First-principles data

At the B3LYP level, Ba2V4Te3O18 (C2/c) (on the r2SCAN structure) (remark: it relaxed far from the starting structure) shows a calculated minimum vertical gap between the valence and conduction bands of 4.59 eV. According to HSE06 hybrid DFT, MgFeV(P$_{2}$O$_{7}$)$_{2}$ (P1, triclinic) has a magnitude of the largest Fe magnetic moment within atomic spheres of 4.05 μB and a magnitude of the largest V magnetic moment within atomic spheres of 1.51 μB. At the r2SCAN+rVV10 level, FeTe (Cmme, orthorhombic) shows a b-axis hole mass m$_{h}$,b of 0.75 m0, an a-axis hole effective mass of 1.2 m0 and a hole effective mass along c of 24 m0. At the HSE06 hybrid DFT level, ordered CdSi$_{0.5}$Ge$_{0.5}$P$_{1.5}$As$_{0.5}$ (P1, triclinic) shows an average volume per atom of 22.5 Å3/atom. According to r2SCAN with HSE06 band edges, interstitial N in MgCN2 (R-3m) has a zero-phonon line (ZPL) for electron capture at q = 0 of 2.63 eV, a Franck–Condon shift for electron capture at charge 0 of 1.37 eV, a luminescence band maximum for radiative capture of an electron by the defect with charge 0 of 1.26 eV and an emission linewidth at room temperature for electron capture by the 0 charge state of 0.93 eV. At the r2SCAN meta-GGA level, Li4AgCl6 (Cc) shows a Li–Cl nearest-neighbor distance of 2.28 angstrom and an Ag–Cl nearest-neighbor distance of 2.43 angstrom. At the r2SCAN+U level, MgNiF$_{4}$ (I4$_{1}$md, tetragonal) (temperature: 300 K) shows a frequency below which phonons contribute 50% of κ$_{L}$ of 100 cm^-1 and a frequency below which phonons contribute 90% of κ$_{L}$ of 239 cm^-1. At the r2SCAN+rVV10 level, K$_{2}$MgTe$_{2}$ (Ibam, orthorhombic) shows a calculated density of 3.22 g/cm^3, an E$_{hull}$ (compound itself excluded from the hull) of -24 meV per atom and a cohesive energy of 2.97 eV per atom. At the r2SCAN meta-GGA level, LaCo$_{2}$B$_{2}$ (I4/mmm, tetragonal) shows a single-axis rms displacement u$_{rms}$ (La, 0 K) of 0.035 angstrom, a single-axis rms displacement u$_{rms}$ (Co, 0 K) of 0.036 angstrom and a single-axis rms displacement u$_{rms}$ (B, 0 K) of 0.058 angstrom. According to r2SCAN+rVV10 with HSE06 band edges, a vacant Te site in defect chalcopyrite CdAl$_{2}$Te$_{4}$ (in the growth limit that most favours this defect) has an energy of defect formation with the Fermi level at the gap centre of 1.94 eV. As measured, HfGe2 (Cmcm) has a band gap of 0 eV (a metal, no gap). According to r2SCAN+SOC, C49 HfGe$_{2}$ has a calculated bandgap energy of 0.00 eV. At the r2SCAN + SOC level, conduction electrons in Ba$_{3}$NF$_{3}$ (P2$_{1}$/m, monoclinic) shows a thermopower S with 1e+18 carriers/cm³ at 600 K of -586 μV/K, a thermopower S with 1e+19 carriers/cm³ at 600 K of -388 μV/K, a thermopower S with 1e+20 carriers/cm³ at 600 K of -195 μV/K and a thermopower S with 1e+21 carriers/cm³ at 600 K of -61 μV/K. According to r2SCAN meta-GGA, HoMgSn (I4/mmm) has a lightness (L*) of 74, an a* value of -2, a CIELAB b* of 2 and a CIELAB chroma of 3. According to HSEsol, Rh$_{2}$PtNiAl$_{4}$ (R$\bar{3}$m, rhombohedral) (remark: without LO-TO splitting) has a highest Γ-point phonon frequency of 345 cm^-1. At the r2SCAN+rVV10 level, Ca$_{2}$TeI$_{2}$ (R$\bar{3}$m, rhombohedral) shows an electron effective mass m$_{n}$* (density of states) of 3.3 m0, a N$_{C}$ (300 K) of 1.5e+20 cm⁻³, an energy separation to the next conduction band of 1.16 eV, a hole effective mass m$_{p}$* of 1.0 m0, a hole density-of-states effective mass of 2.2 m0 and a VB effective density of states at room temperature of 8.4e+19 cm⁻³. At the r2SCAN meta-GGA level, IrO2 on Si(001) shows an interface energy of -4.37 J/m2. According to r2SCAN meta-GGA, copper metaborate B2CuO4 has an elastic constant C$_{11}$ of 388 GPa, an elastic constant C$_{12}$ of 100 GPa, an elastic constant C$_{13}$ of 107 GPa, an elastic constant C$_{33}$ of 312 GPa, an elastic constant C$_{44}$ of 112 GPa and an elastic constant C$_{66}$ of 92.5 GPa. According to r2SCAN meta-GGA, Ba$_{2}$Au$_{6}$ZnSi (Fm$\bar{3}$m, cubic) has a real dielectric function ε$_{1}$(633 nm) of -1.8 and an ε″(633 nm) of 5.4. According to SevenNet-0+D3(BJ) (machine-learned potential), Au4SnSiS6 (Cm) has a G$_{Hill}$ of 5.46 GPa, an E$_{Hill}$ of 15.08 GPa, a ν$_{H}$ of 0.380, a polycrystalline longitudinal sound velocity of 2.009 km/s, a v$_{t}$ (polycrystal) of 0.885 km/s and a θ$_{D}$ from elastic constants of 105.6 K. At the HSE06 with spin-orbit coupling where it matters, at 300 K level, chalcopyrite CdSiAs2 (I-42d) (carriers: holes) shows a HSE06 hole DOS mass of 0.29 m0. At the r2SCAN+rVV10 level, zinc-blende ZnTe(110) deposited on rock-salt NdN(100) shows a work of separation (WoS) of 0.598 J/m2, a minimum interfacial distance of 1.99 angstrom and an interfacial dipole energy of 1.87 eV. At the r2SCAN meta-GGA level, Ho$_{2}$S$_{3}$ (P2$_{1}$/m, monoclinic) (remark: 4f levels left out) shows a rate of change of the band gap with pressure of -38.6 meV/GPa, a calculated band-gap deformation potential dE_g/d ln V of 2.86 eV, a calculated volume deformation potential of the minimum direct band gap of 2.86 eV and a bulk modulus B of 74.1 GPa. According to r2SCAN meta-GGA, Gd$_{5}$Y$_{11}$O$_{24}$ (P1, triclinic) has a calculated bandgap energy of 4.30 eV. According to r2SCAN meta-GGA, AgNb3O8 (Ibam) has a m$_{e}$* along a of 0.94 m0, a b-axis electron effective mass of 2.4 m0 and an electron effective mass along [001] of 4.8 m0. At the r2SCAN meta-GGA level, the (001) surface of BaMgIn$_{11}$ (C2/m, monoclinic) (outermost layer BaIn$_{2}$, subsurface 2 In and, on the other side, outermost layer 2 In, subsurface 2 In and MgIn) shows a mean surface energy γ of 0.38 J/m2 and an azimuthally averaged mean surface stress (tensile > 0) of 0.4 N/m. According to r2SCAN meta-GGA, Hf3PdPt2ZnIn2 (Amm2) has a reflectance at a wavelength of 450 nm of 53 %, a reflectance at a wavelength of 550 nm of 53 %, a reflectance at a wavelength of 633 nm of 55 % and a reflectance at a wavelength of 650 nm of 54 %. According to HSE06 hybrid DFT, CsLaTh$_{2}$O$_{6}$ (P$\bar{3}$m1, trigonal) has a calculated minimum vertical gap between the valence and conduction bands of 4.16 eV, a calculated electronic band gap E$_{g}$ with SOC included of 4.06 eV, a calculated density of 7.90 g/cm^3 and an E$_{hull}$ (compound itself excluded from the hull) of 59 meV per atom. According to r2SCAN meta-GGA, the (001) surface of Tm$_{5}$Co$_{2}$Au (I4/mcm, tetragonal) has a γ$_{surf}$ of 1.04 J/m2. According to r2SCAN+U and HSE06, BaCo2Si2O7 (C2/c) has a centre of the most intense infrared absorption band of 922 cm^-1, an integrated molar absorption coefficient of the strongest IR band of 925 km/mol, a total intensity of the IR-active modes of 7523 km/mol and an ω$_{LO}$,max of 1037 cm^-1. At the MACE-MPA-0+D3(BJ) (machine-learned potential) level, BaTiAs$_{2}$ (Cmcm, orthorhombic) (remark: without LO-TO splitting) shows a highest Γ-point phonon frequency of 289 cm^-1. According to r2SCAN+rVV10, La2BiS (R-3m) has an Im ε$_{inter}$ at ħω = 3 eV of 9.1 and an Im ε$_{inter}$ at ħω = 5 eV of 7.3. At the r2SCAN meta-GGA level, Fe$_{3}$Al$_{2}$B$_{2}$ (Cmmm, orthorhombic) shows a single-axis rms displacement u$_{rms}$ (Fe, 0 K) of 0.038 angstrom, a single-axis rms displacement u$_{rms}$ (Al, 0 K) of 0.048 angstrom and a single-axis rms displacement u$_{rms}$ (B, 0 K) of 0.053 angstrom.